DFT results

Within r2SCAN, In6Bi3Pt (space group Cm) (remark: doubtful: the cell and its end members may not have kept one structure) is found to have an energy of mixing from In3Bi2 and In3Pt2 in the P-3m1 structure of 18.78 meV/atom.